Ca$_4$Ga$_3$Ge (Pmm2) by r2SCAN → cell volume V (8 atoms) 207.1 Å³
NbV$_2$ (Fd$\bar{3}$m) by HISS → cell volume V (Z = 8) 352.8 Å³